Hg₂CdMgSe₄ [P1̄, triclinic], ε_biax = -1.2% in the (010) plane; DFT-r2SCAN; electron effective mass: 0.32 mₑ
BaPdSi4 [C2/m]; DFT-r2SCAN; plasma frequency: 2.64 eV; v_F,rms: 6.11 ×10⁵ m/s; ρ_0λ product: 45.1 ×10⁻¹⁶ Ω m²; minimum plasma energy ħω_p: 1.61 eV; max. plasma freq.: 3.12 eV; resistivity scaling figure of merit ρλ for the best axis: 34.1 ×10⁻¹⁶ Ω m²
PbS₂ [Pa3̄, cubic], n-type carriers; HSE06 + spin-orbit coupling; S (600 K, doping 1e+18 cm⁻³): -702 μV/K; S (600 K, doping 1e+19 cm⁻³): -506 μV/K; S (600 K, doping 1e+20 cm⁻³): -320 μV/K; S (600 K, doping 1e+21 cm⁻³): -150 μV/K
ZnAuNi [I4mm, tetragonal]; DFT-r2SCAN; ε_2 at 3 eV excluding the intraband (Drude) term: 12; ε_2 at 5 eV excluding the intraband (Drude) term: 7.9
TlMnICl2 [P21/m]; r2SCAN+U+rVV10; effective mass m_n* for electrons 6° away from the c axis: 0.54 mₑ; electron effective mass along b: 1.6 mₑ; m_e* at 6° from the (100) plane normal: 2.4 mₑ
Al₂SbAs [I4̄2d, tetragonal]; DFT-r2SCAN; VBM shift per unit temperature at 300 K excluding lattice expansion: 0.20 meV/K; zero-point renormalization of the valence band maximum at fixed lattice parameters: 32 meV; valence band edge shift at 300 K (fixed lattice): 74 meV
Sn₂Ni₃Cu₂ [R3̄m, rhombohedral]; HISS+SOC; electronic DOS in a window of about ±0.2 eV centered on the Fermi energy: 0.324 states/eV per atom
UBaSi₂O₈ [Cmcm, orthorhombic]; r2SCAN shifted to the HSE06 gap; zero-frequency electronic refractive index: 1.73; high-frequency dielectric constant ε_∞: 2.99; index of refraction at 589 nm: 1.75; Δn (long-wavelength limit): 0.093; birefringence at 589 nm: 0.092; Abbe number: 48
film of copper gallium sulfide (110) (I4̄2d) on CaMg₂As₂(0001) (P3̄m1); r2SCAN+rVV10; interfacial work of separation: 0.85 J/m2; smallest cross-interface atomic separation: 2.37 angstrom; potential step due to the interface dipole: 1.82 eV
Ir₂K₃O₆ [R3̄, rhombohedral]; DFT-r2SCAN; E above hull: 0.0 meV per atom; atomization energy per atom: 4.36 eV per atom; ρ_calc: 5.55 g/cm3; ΔH_f (incl. SOC): -1.299 eV per atom
Co₁₅Fe₂La₂ [R3̄m, rhombohedral]; DFT-r2SCAN; ρλ along the worst axis: 19.7 ×10⁻¹⁶ Ω m²; current spin polarization: 74 %
K2ZnSb(SH)S3 [P-1], 121Sb Mössbauer spectrum; DFT-r2SCAN; Sb Mössbauer isomer shift with respect to InSb: -3.04 mm/s; Mössbauer quadrupole coupling of antimony: 12.38 mm/s; electric field gradient V_zz at Sb: -28.2 ×10²¹ V/m²; EFG asymmetry parameter η at the Sb site: 0.03
Ca2Al3Ge [R-3m]; DFT-r2SCAN; mean atoms-in-molecules (AIM) basin volume for Ca: 14.4 Å³; mean atoms-in-molecules (AIM) basin volume for Al: 21.5 Å³; mean atoms-in-molecules (AIM) basin volume for Ge: 30.8 Å³
Bi₃Co₂La₇ [Cmmm, orthorhombic]; r2SCAN+rVV10; total magnetic moment per atom: 0.07 μ_B/atom
CoLiC₄O₄ [P4̄3m, cubic]; r2SCAN+rVV10; bulk modulus K: 34 GPa
Sc2Ti2O7 [C2/m], holes; HSE06 + spin-orbit coupling; S (600 K, doping 1e+18 cm⁻³): 788 μV/K; S (600 K, doping 1e+19 cm⁻³): 590 μV/K; S (600 K, doping 1e+20 cm⁻³): 393 μV/K; S (600 K, doping 1e+21 cm⁻³): 202 μV/K
IrFe₆W [P4/mmm, tetragonal]; PBEsol+DMFT; highest long-lived on-site d-electron moment in the paramagnetic (PM) phase: 2.019 μB; largest instantaneous d-shell moment m_inst: 2.478 μB
PtRh₃La₂P₄ [C222, orthorhombic], neutral C at an interstitial site, calculated in a cell of 30 atoms; DFT-r2SCAN; electronic DOS in a window of about ±0.4 eV centered on the Fermi energy: 0.368 states/eV per atom
PdSrBaF₆ [Aea2, orthorhombic]; DFT-r2SCAN; electron effective mass: 34.00 mₑ
BiZnBa₂Sb [Cmc2₁, orthorhombic]; r2SCAN + spin-orbit coupling (remark: The undoped crystal's own electrons and holes change the coefficient by 10 μV/K or more up to 10¹⁸ per cm³ at 300 K, up to 10¹⁹ at 600 K and up to 10¹⁹ at 900 K, and the second set's often at heavier doping and lower temperature too. Those values, of which some even have their sign reversed, hang on the gap, and on giving electrons and holes the same relaxation time. r2SCAN usually makes a gap too narrow. HSE06 gives these bands a gap of 0.25 eV); Seebeck coefficient S_a of the undoped material at 300 K: 123 μV/K; Seebeck coefficient S_a of the undoped material at 600 K: 62 μV/K; Seebeck coefficient S_a of the undoped material at 900 K: -9 μV/K; S_b (undoped, 900 K): -11 μV/K
MgSnTe2 [R-3m], at 0.5 GPa; HSE12s; calculated E_g: 0.00 eV
Zn₅Mg₅Ba₂ [Pmmm, orthorhombic]; DFT-r2SCAN; critical temperature T_c (Coulomb pseudopotential μ* = 0.10): 1.2 K; critical temperature T_c (Coulomb pseudopotential μ* = 0.16): 0.32 K
KSrBe₂B₂O₆F [P6₃/m, hexagonal], calculated at 300 K; DFT-r2SCAN; lattice thermal conductivity (κ_l) along [100]: 2.9 W/m-K; b-direction phonon thermal conductivity k_ph: 2.9 W/m-K; lattice thermal conductivity along [001]: 1.4 W/m-K
BeMgSi₂P₄ [I4̄, tetragonal]; DFT-r2SCAN (remark: signs depend on the cell's orientation); ionic contribution to the Pockels coefficient r63: -0.29 pm/V; ionic contribution to the Pockels coefficient r41: -0.40 pm/V; ionic contribution to the Pockels coefficient r13: 0.00 pm/V; ionic contribution to the Pockels coefficient r51: 0.06 pm/V
Zn₃CdSe₂Te₂ [Pm, monoclinic], ε_biax = -2.4% in the (010) plane; DFT-PBEsol; softest optical mode frequency at q = 0 (negative if unstable): 35.40 cm^-1
CaO₂ [I4/mmm, tetragonal], (001) surface plane, outermost layer O, subsurface Ca, from the bulk band edges; DFT-r2SCAN; surface ionisation energy: 5.65 eV
MgAg₂GeO₄ [I4̄, tetragonal], Sr-on-Ag substitution, Wyckoff position 2c at (0, 0.5, 0.25), chemical potentials set by the host's decomposition phases; r2SCAN with HSE06 band edges (remark: further charges may be stable); E_f(q = +1, E_F = E_VBM): -0.33 eV; E_f(q = 0, E_F = E_VBM): 1.60 eV
MnLa₄Si₃O₁₃ [P6₃, hexagonal]; r2SCAN+U; electron effective mass: 0.78 mₑ
Rb₃CsCl₄ [Pm3̄m, cubic]; r2SCAN+rVV10 shifted to the HSE06 gap; direct-transition absorption onset at α = 10 × 10⁴ cm⁻¹: 7.01 eV; α_direct at λ = 589 nm: 0.00 per μm; theoretical maximum power conversion efficiency of a 0.5 μm thick solar cell from direct absorption: 0.0 %
PtIrSb₄ [P2₁/c, monoclinic]; DFT-r2SCAN; plasma frequency: 3.27 eV; v_F,rms: 3.98 ×10⁵ m/s; ρ_0λ product: 20.3 ×10⁻¹⁶ Ω m²; minimum plasma energy ħω_p: 3.07 eV; max. plasma freq.: 3.47 eV; resistivity scaling figure of merit ρλ for the best axis: 18.8 ×10⁻¹⁶ Ω m²
Ti5FeSb6 [P-3m1], (10-16) surface; DFT-r2SCAN; γ_surf: 1.07 J/m2
SrTa₂O₁₁P₂ [R3̄m, rhombohedral], n-type carriers; HSE06 + spin-orbit coupling; (S²σ/τ)_max at T = 300 K: 9.3 ×10¹⁰ W/(m K² s); (S²σ/τ)_max at T = 600 K: 31 ×10¹⁰ W/(m K² s); (S²σ/τ)_max at T = 900 K: 52 ×10¹⁰ W/(m K² s)